DFT results

When Ni2CuGa2 in P4/mbm is calculated with r2SCAN, the absolute value of the nuclear quadrupole coupling constant of copper is 9.87 MHz, the highest Cu NQR frequency is 4.93 MHz, the Ga-site V_zz is -6.37 ×10²¹ V/m², the Ga-site field-gradient asymmetry parameter is 0.82, the absolute value of the nuclear quadrupole coupling constant of gallium is 26.4 MHz and the highest Ga NQR frequency is 14.6 MHz.
When Cu5ZnGa2 in I4/mmm is calculated with r2SCAN, the absolute value of the nuclear quadrupole coupling constant of gallium is 6.24 MHz and the highest Ga NQR frequency is 3.12 MHz.
When NaV(HPO4)2 in C2/c is calculated with r2SCAN+U, the absolute value of the nuclear quadrupole coupling constant of vanadium is 9.14 MHz, the highest V NQR frequency is 1.95 MHz, the H-site V_zz is 2.90 ×10²¹ V/m², the H-site field-gradient asymmetry parameter is 0.13, the absolute value of the nuclear quadrupole coupling constant of hydrogen is 0.200 MHz and the highest H NQR frequency is 0.157 MHz.
When Cs2TiPo3O12 in R-3m is calculated with r2SCAN, the absolute value of the nuclear quadrupole coupling constant of titanium is 2.81 MHz, the highest Ti NQR frequency is 0.602 MHz, the Po-site V_zz is -28.3 ×10²¹ V/m² and the Po-site field-gradient asymmetry parameter is 0.21.
We ran r2SCAN+rVV10 on CeAgIBr4 in C2/m and found that its absolute value of the nuclear quadrupole coupling constant of iodine is 315 MHz and its highest I NQR frequency is 93.8 MHz.
When Hf3Pd4Al in P4/mmm is calculated with r2SCAN, the absolute value of the nuclear quadrupole coupling constant of aluminum is 5.59 MHz and the highest Al NQR frequency is 1.68 MHz.
We ran r2SCAN+rVV10 on RbZnIF2 in Cmcm and found that its absolute value of the nuclear quadrupole coupling constant of zinc is 8.81 MHz, its highest Zn NQR frequency is 2.47 MHz, its I-site V_zz is 35.3 ×10²¹ V/m², its I-site field-gradient asymmetry parameter is 0.01, its absolute value of the nuclear quadrupole coupling constant of iodine is 587 MHz and its highest I NQR frequency is 176 MHz.
We ran r2SCAN on RbK2Al3F12 in R-3m and found that its absolute value of the nuclear quadrupole coupling constant of potassium is 2.79 MHz, its highest K NQR frequency is 1.39 MHz, its Al-site V_zz is -3.35 ×10²¹ V/m², its Al-site field-gradient asymmetry parameter is 0.06, its absolute value of the nuclear quadrupole coupling constant of aluminum is 11.9 MHz and its highest Al NQR frequency is 3.56 MHz.
When LuPd2Si2 in I4/mmm is calculated with r2SCAN, the absolute value of the nuclear quadrupole coupling constant of palladium is 19.9 MHz, the highest Pd NQR frequency is 5.96 MHz, the Si-site V_zz is 0.07 ×10²¹ V/m² and the Si-site field-gradient asymmetry parameter is 0.00.
When BaCaSc2F10 in I4/mmm is calculated with r2SCAN, the absolute value of the nuclear quadrupole coupling constant of calcium is 0.361 MHz, the highest Ca NQR frequency is 0.077 MHz, the Sc-site V_zz is -3.03 ×10²¹ V/m², the Sc-site field-gradient asymmetry parameter is 0.63, the absolute value of the nuclear quadrupole coupling constant of scandium is 16.1 MHz and the highest Sc NQR frequency is 3.31 MHz.
When La3CuZn2 in Cmmm is calculated with r2SCAN, the absolute value of the nuclear quadrupole coupling constant of zinc is 0.801 MHz and the highest Zn NQR frequency is 0.219 MHz.
We ran r2SCAN on CaScSe2 in R-3m and found that its absolute value of the nuclear quadrupole coupling constant of scandium is 1.39 MHz, its highest Sc NQR frequency is 0.298 MHz, its Se-site V_zz is -0.21 ×10²¹ V/m² and its Se-site field-gradient asymmetry parameter is 0.00.
We ran r2SCAN on LaIrCuSi2 in I-4m2 and found that its absolute value of the nuclear quadrupole coupling constant of copper is 13.7 MHz, its highest Cu NQR frequency is 6.85 MHz, its Si-site V_zz is -2.42 ×10²¹ V/m² and its Si-site field-gradient asymmetry parameter is 0.81.
When SrZn2Sb2 in P-3m1 is calculated with r2SCAN+rVV10, the absolute value of the nuclear quadrupole coupling constant of zinc is 3.44 MHz, the highest Zn NQR frequency is 1.03 MHz, the Sb-site V_zz is -5.35 ×10²¹ V/m², the Sb-site field-gradient asymmetry parameter is 0.00, the absolute value of the nuclear quadrupole coupling constant of antimony is 70.3 MHz and the highest Sb NQR frequency is 21.1 MHz.
When ScMg2Bi in P4/mmm is calculated with r2SCAN, the absolute value of the nuclear quadrupole coupling constant of magnesium is 7.18 MHz, the highest Mg NQR frequency is 2.11 MHz, the Bi-site V_zz is 38.7 ×10²¹ V/m², the Bi-site field-gradient asymmetry parameter is 0.00, the absolute value of the nuclear quadrupole coupling constant of bismuth is 395 MHz and the highest Bi NQR frequency is 65.8 MHz.
We ran r2SCAN+rVV10 on C10H14CoN8O2 in C2/m and found that its absolute value of the nuclear quadrupole coupling constant of oxygen is 7.38 MHz and its highest O NQR frequency is 2.08 MHz.